DFT results

intermetallic Mg3Rh2Ag2 (Cmmm, no. 65) by r²SCAN -> electrons per atom (filled shells, Rh 4d) 8.9, band centre from the Fermi level (filled shells, Rh 4d) -1.87 eV, electrons per atom (filled shells, Ag 4d) 9.9, band centre from the Fermi level (filled shells, Ag 4d) -4.94 eV